Simulation summary

| compound | functional | valence band step from the substrate to the film [eV] | conduction band step from the substrate to the film [eV] |
|---|---|---|---|
| rhombohedral AgScO$_2$(01$\bar{1}$2)/4H SiC(10$\bar{1}$0) heterojunction | r2SCAN+rVV10 with HSE06 band edges | -1.19 | -0.81 |
| Fm-3m Rb2PbCl6(111) on Cmcm CaSO4(100) | r2SCAN+rVV10 with HSE06 band edges | 0.15 | -5.79 |
| Pm-3m SrTiO3(110) on I-42d CuGaSe2(110) | r2SCAN+rVV10 with HSE06 band edges | -2.71 | -0.735 |
| TiO$_2$(112) (I4$_1$/amd)/orthorhombic Bi$_2$MoO$_6$(100) heterojunction | r2SCAN+rVV10 with HSE06 band edges | -0.169 | 0.378 |
| tetragonal Ga$_2$AsP(100) [zincblende (110)]/tetragonal InGaP$_2$(100) [zincblende (110)] heterojunction | r2SCAN+rVV10 with HSE06 band edges | 0.187 | 0.166 |
| Fm-3m NaBr(100) on I-4 ZnIn2Se4(100) | r2SCAN+rVV10 with HSE06 band edges | -0.196 | 3.33 |
| monoclinic Nb$_2$O$_5$(001)/hexagonal AgAlO$_2$(11$\bar{2}$0) heterojunction | r2SCAN+rVV10 with HSE06 band edges | -1.20 | 0.0283 |
| cubic NaBr(100)/monoclinic Li$_3$TaO$_4$(001) heterojunction | r2SCAN+rVV10 with HSE06 band edges | 0.983 | 0.163 |